r2SCAN predicts that cubic Ga1 Ir1 Nb6 (space group No. 200) has a field gradient Vzz (Nb) of -8.47 ×10²¹ V/m², a field gradient's asymmetry (Nb) of 0.95, a quadrupole coupling size (Nb) of 65.6 MHz, a highest NQR line (Nb) of 10.1 MHz, a field gradient Vzz (Ir) of 0.00 ×10²¹ V/m² and a field gradient Vzz (Ga) of 0.00 ×10²¹ V/m².